Formula  Space group  Method  Electric field gradient Vzz at K [×10²¹ V/m²]  Asymmetry parameter of the electric field gradient at K  K quadrupolar coupling magnitude [MHz]  max. NQR freq. (K) [MHz]  Electric field gradient Vzz at N [×10²¹ V/m²]  Asymmetry parameter of the electric field gradient at N
F₂KNO  No. 62  r2SCAN  -1.12  0.63  1.63  0.866  -12.7  0.00